With DFT (r2SCAN), we obtain for the (100) surface of K2GeTe4 in Pnma a surface energy of 0.2 J/m2.
With DFT (PBEsol), we obtain for a (010)-oriented ordered CuTe₀.₅Se₁.₅ surface in Cc (slab thickness = 17.1 Å) a surface energy of 0.2 J/m2.
Calculations on a (10-10)-oriented Nb1 P3 Ta2 surface in R32 (slab thickness = 6.6 Å) with hybrid DFT (HSE06) (remark: doubtful: it includes the strain energy of another functional's geometry) yield a surface energy of 2.7 J/m2.
Calculations on a (10-2)-oriented Ac1 Cu1 Te2 surface in P2₁/c with r2SCAN+rVV10 yield a surface energy of 0.5 J/m2.
Calculations on a (210)-oriented Mo1 Nb3 surface in Pm-3n with DFT (r2SCAN) yield a surface energy of 2.4 J/m2.
Calculations on a (101)-oriented N3 Zr4 surface in C2/m with DFT (r2SCAN) yield a surface energy of 1.6 J/m2.
Calculations on a (101)-oriented chalcopyrite In₀.₅Ga₀.₅P surface in I-42d with DFT (r2SCAN) yield a surface energy of 1.0 J/m2.
With DFT (r2SCAN), we obtain for the (010) surface of Nb3Ni2Si in Imma (no spin) a surface energy of 2.5 J/m2.
With DFT (r2SCAN), we obtain for a (0001)-oriented C40 WAl₂ surface (top layer WAl₂, then WAl₂) a surface energy of 2.0 J/m2.
With DFT (r2SCAN), we obtain for a (100)-oriented Mo2 O8 Pr1 Tl1 surface in P4/nnc (top layer 2 O, then 2 O and TlPrMo₂) a surface energy of 0.4 J/m2.
Calculations on a (100)-oriented Fe2 Sc1 Si2 surface in Pbcm with DFT (r2SCAN) (remark: may be polar) yield a surface energy of 2.3 J/m2.
With r2SCAN+rVV10, we obtain for the (120) surface of MgAl2SiN4 in Pmn21 a surface energy of 2.4 J/m2.
With PBEsol+SOC, we obtain for a (001)-oriented Co2 Ni1 surface in I4₁/amd (slab thickness = 10.3 Å) (remark: doubtful: it includes the strain energy of another functional's geometry) a surface energy of 2.8 J/m2.
Calculations on a (110)-oriented Pt3 Rh5 surface in P4/mmm (slab thickness = 5.7 Å) with DFT (r2SCAN) yield a surface energy of 2.4 J/m2.
Calculations on a (100)-oriented surface of SOF₂ (thionyl fluoride) in Cm with r2SCAN+rVV10 (remark: perhaps lowered by a distortion) yield a surface energy of 0.1 J/m2.
With r2SCAN+rVV10, we obtain for the (310) surface of Pd3Te in I-4 (remark: perhaps lowered by a distortion) a surface energy of 1.0 J/m2.